First-principles data

## Mg3Zr2 (R-3m)
DFT (r2SCAN) results
unit cell volume (hexagonal axes): 350.0 Å³
number of formula units Z: 3

## monoclinic K4CuAgSbBi (Cm, #8)
DFT (r2SCAN) results
unit-cell volume (Z = 2): 545.7 Å³

## tetragonal Ru5Pt4Mn intermetallic (P4/mmm, #123)
MACE-MPA-0 (machine-learned potential) results
remark: not the ground state
cell volume: 142.9 Å³
number of formula units Z: 1
volume per atom: 14.29 Å³

## orthorhombic CsRbPdF4 (cesium rubidium palladium fluoride) (Pmmm, #47)
DFT (r2SCAN) results
cell volume: 158.8 Å³
number of atoms in the cell: 7

## HfZr3O8 (I-42m)
DFT-PBEsol results
cell volume V (24 atoms): 265.3 Å³
volume per atom: 11.05 Å³

## Cs2CdO2 (I4/mmm)
DFT (LDA) results
unit-cell volume: 253.4 Å³
number of atoms in the cell: 10

## Zr3RuAl3Sn2 (P-62m)
rev-vdW-DF2 results
unit cell volume: 174.7 Å³
number of atoms in the cell: 9
volume per atom: 19.41 Å³

## orthorhombic TiTaS2 (titanium tantalum sulfide) (Imm2, #44)
DFT-PBE results
cell volume (Z = 2): 121.5 Å³
volume per atom: 15.19 Å³

## trigonal Pb3SeTe2 (P-3m1, #164)
DFT-PBEsol results
volume of the unit cell (Z = 1): 188.9 Å³

## tetragonal LaNiGe (lanthanum nickel germanide) (I4_1md, #109)
PET-OMat-S (machine-learned potential) results
unit cell volume: 255.0 Å³
number of formula units Z: 4

## CaCo2Si2 (P4/nmm)
DFT (r2SCAN) results
unit cell volume (Z = 2): 145.9 Å³
volume per atom: 14.59 Å³

## Ga2O3 (R-3)
MACE-MPA-0 (machine-learned potential) results
unit cell volume (hexagonal axes, 30 atoms): 313.8 Å³

## trigonal Al2Ge2Te5 (P-3m1, #164)
r²SCAN+rVV10 results
volume of the conventional unit cell: 271.0 Å³
number of atoms in the cell: 9

## trigonal Zn2SSe (P3m1, #156)
DFT (LDA) results
unit cell volume: 80.61 Å³
number of formula units Z: 1
volume per atom: 20.15 Å³

## tetragonal LaMn4Ga8 intermetallic (I4/mmm, #139)
DFT-PBEsol results
conventional cell volume: 400.1 Å³
number of atoms in the cell: 26

## tetragonal HfZrRu2Co8 intermetallic (P-4m2, #115)
DFT (r2SCAN) results
cell volume V: 153.8 Å³
number of formula units Z: 1